DFT results

With r2SCAN, we obtain for MoWB2 (Pmc21) a minimum B–B interatomic distance of 1.83 Å, a minimum W–B interatomic distance of 2.30 Å and a minimum Mo–B interatomic distance of 2.31 Å.

With r2SCAN, we obtain for Sn3CuZr5 (P63/mcm) a minimum Zr–Cu interatomic distance of 2.70 Å, a minimum Zr–Zr interatomic distance of 2.93 Å and a minimum Zr–Sn interatomic distance of 2.95 Å.

Calculations on Pu2MnRbSe4 (Cmcm) with r2SCAN+rVV10 yield a minimum Mn–Se interatomic distance of 2.48 Å, a minimum Pu–Se interatomic distance of 2.91 Å and a minimum Rb–Se interatomic distance of 3.36 Å.

With r2SCAN, we obtain for GaCoZr3 (C2/m) a minimum Co–Co interatomic distance of 2.26 Å, a minimum Zr–Co interatomic distance of 2.47 Å and a minimum Ga–Ga interatomic distance of 2.50 Å.

With r2SCAN+U, we obtain for CoPO5H (P-1) a minimum H–O interatomic distance of 0.99 Å, a minimum P–O interatomic distance of 1.52 Å and a minimum Co–O interatomic distance of 1.83 Å.

With r2SCAN+rVV10, we obtain for NpInPbCl6 (P-31c) a minimum Np–Cl interatomic distance of 2.75 Å, a minimum Pb–Cl interatomic distance of 2.89 Å and a minimum In–Cl interatomic distance of 3.14 Å.

With r2SCAN+rVV10, we obtain for AgK2AsCl6 (R-3) a minimum As–Cl interatomic distance of 2.50 Å, a minimum Ag–Cl interatomic distance of 2.66 Å and a minimum K–Cl interatomic distance of 3.14 Å.

Calculations on RhCuRb2Br6 (P-3m1) with r2SCAN+rVV10 yield a minimum Rh–Br interatomic distance of 2.51 Å, a minimum Cu–Br interatomic distance of 2.63 Å and a minimum Rb–Br interatomic distance of 3.63 Å.

Calculations on Ga3Pd5 (Cmmm) with r2SCAN yield a minimum Pd–Ga interatomic distance of 2.50 Å.

With r2SCAN+rVV10, we obtain for MgTl2Te2 (Ibam) a minimum Mg–Te interatomic distance of 2.80 Å and a minimum Tl–Te interatomic distance of 3.33 Å.

Calculations on GaAuSe2 (Cc) with r2SCAN+rVV10 yield a minimum Ga–Se interatomic distance of 2.41 Å and a minimum Au–Se interatomic distance of 2.43 Å.

With r2SCAN, we obtain for Zr2TiAuO (P4/mmm) a minimum Ti–O interatomic distance of 2.04 Å, a minimum Zr–O interatomic distance of 2.23 Å and a minimum Zr–Au interatomic distance of 3.03 Å.